the Wannier-Mott model (on r²SCAN's masses and permittivity) gives Li₂CaSi₄S₄ (P3̄m1, trigonal) (remark: by the Wannier-Mott model) a calculated exciton binding energy Eb accounted for in the optical band gap of 0.04 eV.